Computed values

AgPb₂Zn₂GaW₂O₁₂ (I4₁/acd) by r²SCAN+U → atomic volume 13.1 Å³ per atom
KMgPuBr₆ (P3̄1c) by r²SCAN+rVV10 → magnetic moment 0.56 μB/atom
KEu₂Cl₆ (P3̄1m) by r²SCAN+rVV10 → avg. Bader vol. (K) 21.8 Å³, avg. Bader vol. (Eu) 18.4 Å³, avg. Bader vol. (Cl) 37.0 Å³
HgZn₂O₃ (Fdd2), for T = 300 K by r2SCAN → median phonon mean free path for heat conduction 6.5 nm, median speed of heat-carrying phonons 1.6 km s⁻¹, median heat-carrier lifetime 3.4 ps
ScPd₉Al₂ (P4/mmm) by r2SCAN → optical absorption per unit volume of a small spherical particle in water between 400 and 700 nm 13 μm²/μm³, optical absorption per unit volume of a small spherical particle in water between 700 and 1350 nm 5.2 μm²/μm³
potassium aurate(III) (KAuO₂) (Pmmm) by r2SCAN → n-type DOS effective mass 1.7 m₀, effective density of states for electrons at room temperature 5.4e+19 cm⁻³, splitting between the lowest and second-lowest conduction bands 3.91 eV, effective mass of holes 1.9 m₀, hole density-of-states effective mass 2.0 m₀, NV (300 K) 7e+19 cm⁻³
NiAuSb₄ (P2₁/c) by r2SCAN → elastic tensor component C11 174 GPa, elastic tensor component C12 47.5 GPa, elastic tensor component C13 46.6 GPa, elastic tensor component C22 172 GPa, elastic tensor component C23 46.3 GPa, elastic tensor component C33 171 GPa
LiBa2AlSi2 (Ibam) by r2SCAN → reflectance at a wavelength of 450 nm 48 %, reflectance at a wavelength of 550 nm 46 %, reflectance at a wavelength of 633 nm 45 %, reflectance at a wavelength of 650 nm 45 %
CrFe₅Al₄ (P4/mmm) by PET-OMat-S (machine-learned potential) → atomic volume 11.6 Å³ per atom
Zn₄P₆N₁₂S(211) slab (I4̄3m), terminated by a half-occupied layer of N, with 2 P beneath, from the bulk band edges by HSE06 → surface IP 7.53 eV
HoPdGa (Pnma), (101) surface by r2SCAN → work function Φ 3.32 eV
strontium gallate (SrGa₂O₄) (C2) by the RPA on formation and cohesion (on r²SCAN's orbitals) → formation energy E_f at the RPA level -2.49 eV per atom, E_coh (RPA) 4.89 eV per atom
NaCaP₃O₉ (P1̄) by r2SCAN → ΔEf -2.62 eV per atom
FeGeOSe (Pca2₁) by r²SCAN+rVV10 → conduction-band effective mass 4.20 m₀
HgCdTe2 (P3m1), In on Cd's site by r²SCAN+rVV10 with HSE06 band edges → (+/0) charge transition level above the VBM 0.61 eV, (+/0) charge transition level below the CBM 0.00 eV
CaGeIrO₅ (C2/c) by r2SCAN → slope of Eg versus pressure -4.2 meV/GPa, calculated band gap volume deformation potential 0.48 eV, calculated aV (lowest direct gap) 1.06 eV, volume dependence of the magnetic moment, ∂ln m/∂ln V 2.40, bulk modulus under hydrostatic loading 115 GPa
Co₂AlSi₂ (P3̄m1) by r2SCAN → αV/3 at room temperature 9.3 ppm/°C, average linear thermal expansion coefficient between 300 and 1000 K 10.5 ppm/°C, mean linear CTE at room temperature (full QHA) 9.7 ppm/°C, electronic component αe of the coefficient of thermal expansion 0.1 ppm/°C, mode-averaged Grüneisen parameter ⟨γ⟩ at room temperature 1.79, thermal pressure coefficient γV at room temperature 5.3 MPa/K
Al₂TeO₆ (P3̄1m), temperature: 300 by Boltzmann equation in PET-MAD, on a structure that the potential relaxed and DFT didn't → average lattice thermal conductivity at room temperature from the Boltzmann transport equation with a machine-learned potential 39.22 W/(m·K), maximum directional lattice thermal conductivity κ_lat at room temperature (BTE with MLIP force constants) 45.21 W/(m·K), lattice contribution to the thermal conductivity at room temperature, minimized over direction (Boltzmann equation, ML interatomic potential) 36.22 W/(m·K), lattice thermal conductivity anisotropy ratio κ_max/κ_min at room temperature (BTE, machine-learned potential) 1.25, mean lattice contribution to the thermal conductivity at room temperature with all elements monoisotopic (Boltzmann equation, machine-learnt potential) 40.56 W/(m·K), average fractional linewidth Γ/ω at room temperature from the phonon BTE with an ML potential 0.52 %
LaAu2Al (R-3m) by PET-OMat-S (machine-learned potential) (remark: doubtful: it relaxed to a cell whose proportions differ from the given one's by over 8%) → atomic volume 22.8 Å³ per atom
RbNbS₃ (Cmc2₁) by r2SCAN → calculated min. direct gap 1.21 eV
C₁₃H₁₆O₃ (P2₁) by r²SCAN+rVV10 → avg. Bader vol. (C) 9.3 Å³, avg. Bader vol. (H) 6.4 Å³, avg. Bader vol. (O) 15.0 Å³
ordered NaScS₁.₅Te₀.₅ (C2) by TASK → conduction-band effective mass 1.95 m₀
NdCuS<sub>2</sub> (P2<sub>1</sub>/c, no. 14), Cu-on-Nd antisite defect, at the chemical potential limit most favorable to the defect by r²SCAN with HSE06 band edges → midgap formation energy 1.10 eV
TiCr₅In₂ (P4̄m2) by HSE06 → electronic density of states near the Fermi level (within about 0.2 eV) 0.419 states/eV per atom